r²SCAN+D4 predicts that SiOS (Cmc21) has a magnetic moment per formula unit of 0.00 μB.
DFT-r2SCAN predicts that monoclinic Al4 O5 (#14) has a net moment per formula unit of 0.00 μB.
DFT-r2SCAN predicts that orthorhombic Mg1 Sc1 Y2 (#65) has a net magnetic moment per formula unit of 0.00 μB.
r²SCAN+U gives Ca3GdTi4O12 (Pm) a net magnetic moment per formula unit of 6.0 μB.
r²SCAN+U predicts that rhombohedral Bi2 Mg1 Mn1 O6 (#146) has a total spin moment of 0.00 μB per formula unit.
DFT-r2SCAN predicts that CaLaPt (Pnma) has a total spin moment of 0.00 μB per formula unit.
DFT-r2SCAN predicts that cubic Pt1 Sn1 Zn1 (#216) has a magnetic moment per formula unit of 0.00 μB.
DFT-r2SCAN predicts that tetragonal Al2 Co5 Ti3 (#123) (remark: another spin order may be lower) has a net magnetic moment of 3.23 μB/formula unit.
rev-vdW-DF2 gives vulcanite CuTe (#59) a net magnetic moment of 0.00 μB per formula unit.
DFT-r2SCAN gives T′-phase La2CuO4 a magnetic moment of 0.00 μB/formula unit.
r²SCAN+rVV10 predicts that monoclinic Cl2 Cr3 F6 V1 (#12) has a net magnetic moment of 7.00 μB per formula unit.
r²SCAN+rVV10 gives monoclinic S3 Zr2 (#12) a total spin moment of 0.00 μB per formula unit.
r²SCAN+U predicts that monoclinic Al1 Fe1 O5 Ti1 (#8) has a magnetic moment per formula unit of 0.00 μB.
DFT-PBE gives tetragonal Cs1 Ir4 Li1 Si4 (#99) a total spin moment per formula unit of 0.00 μB.
DFT-PBE gives cubic Hf1 Ir1 Os1 Sn1 (#216) a net magnetic moment per formula unit of 0.77 μB.
DFT-r2SCAN predicts that rhombohedral C2 K1 O6 Sc1 (#148) has a total magnetic moment of 0.00 μB/formula unit.
r²SCAN+rVV10 gives cubic La4 O1 (#221) a net magnetic moment per formula unit of 0.39 μB.
DFT-r2SCAN gives rhombohedral Ca1 Cu1 H6 Os1 (#160) a magnetic moment of 1.00 μB/formula unit.
DFT-PBEsol gives L21 TiCo2Ga a net moment of 0.99 μB per formula unit.
r²SCANh gives tetragonal O6 Pb2 Sn1 Ti1 (#99) a net moment per formula unit of 0.00 μB.
r²SCAN+U predicts that Ca3V5O12 (C2/c) has a total magnetic moment per formula unit of 7.0 μB.
DFT-PBEsol predicts that cubic Fe3 Mo1 (#221) (remark: another spin order may be lower) has a total magnetic moment of 1.72 μB per formula unit.
r²SCAN+rVV10 predicts that trigonal Mo1 S1 Se1 (#164) has a magnetic moment of 0.00 μB per formula unit.
DFT-PBEsol predicts that cubic Co1 La2 O6 Ti1 (#225) (remark: another spin order may be lower) has a magnetic moment of 1.0 μB per formula unit.